Simulation summary

Task: estimate the GGA-PBEsol result for orthorhombic TiVO₄ (Pmma).
Answer: magnetic moment 0.97 μB/formula unit

Task: estimate the r²SCAN result for trigonal BaIrGeO₆ (P312) (remark: not the ground state; doubtful).
Answer: net moment per formula unit 2.96 μB

Q: What does GGA-PBEsol give for tetragonal NaAgIn₅ (P4/mmm)?
A: The total magnetic moment is 0.00 μB per formula unit.

Q: What does r²SCAN give for tetragonal SrFeSnBi (I4/mmm)?
A: The total magnetic moment is 0.00 μB/formula unit.

Q: What does LDA give for orthorhombic IrNi₃Cu₄ (Cmm2) (remark: another spin order may be lower)?
A: The magnetic moment is 0.58 μB/formula unit.

Task: estimate the r2SCAN+rVV10 result for CsInO2 (P41212).
Answer: magnetic moment 0.00 μB per formula unit

Q: What does r²SCAN give for monoclinic FeCr₂Ge₂O₈ (P2₁/c) (remark: another spin order may be lower)?
A: The magnetic moment is 2.00 μB per formula unit.

Q: What does r²SCAN give for Pd5B (P21/c)?
A: The magnetic moment is 0.00 μB/formula unit.

Q: What does r²SCAN give for monoclinic Cu₂Mn₃O₈ (C2/m) (remark: the magnetic order is undecided)?
A: The net magnetic moment is 3.00 μB/formula unit.

Task: estimate the r2SCAN+rVV10 result for Tl2Pd3Se4 (Fmmm).
Answer: total magnetic moment 0.00 μB per formula unit

Task: estimate the r2SCAN+U+rVV10 result for CuMoBr6 (R-3).
Answer: total moment μ_tot 1.00 μB per formula unit

Task: estimate the r2SCAN+rVV10 result for Ga2Se (P-1).
Answer: total spin moment 0.00 μB/formula unit

Task: estimate the LDA result for Mn2FeSb (F-43m) (remark: doubtful; another spin order may be lower).
Answer: net magnetic moment 3.02 μB/formula unit

Task: estimate the GGA-PBEsol result for Co3Pd2Ge3 (P3m1) (remark: another spin order may be lower).
Answer: total magnetic moment 2.11 μB per formula unit

Q: What does r²SCAN give for tetragonal UCoC₂ (P4/nmm)?
A: The net magnetic moment is 0.00 μB per formula unit.

Q: What does LDA+U give for orthorhombic Sr₂CuPdCl₈ (Fmmm) (remark: not the ground state)?
A: The net magnetic moment is 1.00 μB/formula unit.

Task: estimate the r²SCAN result for monoclinic RuAsSe (P2₁/c).
Answer: total moment μ_tot 0.00 μB per formula unit

Q: What does r²SCAN give for LaYMo2N6 (C2/c)?
A: The total spin moment per formula unit is 0.00 μB.

Q: What does LDA give for NiAs-type CrSe (P63/mmc) (remark: not the ground state)?
A: The magnetic moment per formula unit is 3.85 μB.

Task: estimate the r2SCAN+rVV10 result for Cu3Se2S (Imm2).
Answer: total magnetic moment 0.00 μB per formula unit

Task: estimate the r²SCAN result for monoclinic Ba₂(AsO₄)F (C2/m).
Answer: total magnetic moment 0.00 μB per formula unit

Q: What does SCAN give for Co4AgIr (P4/mmm) (remark: another spin order may be lower)?
A: The net magnetic moment is 7.96 μB/formula unit.

Q: What does r²SCAN give for rhombohedral RuCo₄NiGa₂ (R3̄m) (remark: another spin order may be lower)?
A: The total magnetic moment is 8.00 μB/formula unit.

Q: What does r2SCAN+rVV10 give for monoclinic PbFe₂Te₄ (C2/m)?
A: The total spin moment is 0.00 μB/formula unit.